First-principles data

We ran r²SCAN + SOC on CB electrons in tetragonal Cu₃NbO₄ in I4̄2m (remark: The undoped crystal's own electrons and holes change the coefficient by 10 μV/K or more up to 10¹⁹ per cm³ at 300 K, up to 10²⁰ at 600 K and up to 10²⁰ at 900 K, and the second set's often at heavier doping and lower temperature too. Those values hang on the overlap, and on giving electrons and holes the same relaxation time. r2SCAN can close a real gap. HSE06 gives these bands a gap of 1.35 eV) and found that its maximum PF/τ at 300 K is 2.3 ×10¹⁰ W/(m K² s), its maximum PF/τ at 600 K is 6.8 ×10¹⁰ W/(m K² s) and its maximum PF/τ at 900 K is 13 ×10¹⁰ W/(m K² s).